First-principles data

Mo2BC in #63 by r2SCAN meta-GGA → phonon-limited electrical resistivity at 300 K in the lowest-resistivity direction 36.10 μΩ cm